Computed values

ordered TiNb₀.₅Ta₀.₅N₂ [Cmmm] by PET-MAD-S 1.6 (machine-learned potential) => softest optical mode frequency at q = 0 (negative if unstable) -215.2 cm⁻¹
YZnPb [F-43m] by LDA => softest optical mode frequency at q = 0 (negative if unstable) 123.3 cm⁻¹
ordered Sc₀.₅Al₀.₅N [P3m1] by PBEsol => softest optical mode frequency at q = 0 (negative if unstable) 207.1 cm⁻¹, relative permittivity εr (electronic contribution, averaged over directions) 5.936, direction-averaged n(0) 2.436, refractive index difference ne − no -0.003
Ga₂AlAs₃ [I-4m2] by PET-OMat-S (machine-learned potential) => softest optical mode frequency at q = 0 (negative if unstable) 72.13 cm⁻¹, average lattice thermal conductivity at 300 K 27.11 W/m-K, κph(300 K) perpendicular to the c axis 29.35 W/m-K, directionally averaged lattice thermal conductivity at 300 K without isotope scattering 27.50 W/m-K
CaF2-type PtGa₂, (001) in-plane biaxial strain of -0.8% by SevenNet-0 (machine-learned potential) => softest optical mode frequency at q = 0 (negative if unstable) 131.3 cm⁻¹
galena (lead sulphide), (001) in-plane biaxial strain of -1.5% by PBEsol => softest optical mode frequency at q = 0 (negative if unstable) 67.29 cm⁻¹
hcp Cd [P63/mmc], at 3 GPa by PBEsol => softest optical mode frequency at q = 0 (negative if unstable) 43.16 cm⁻¹
ordered HgS₀.₅Te₀.₅ [P-4m2] by PBEsol => softest optical mode frequency at q = 0 (negative if unstable) 16.81 cm⁻¹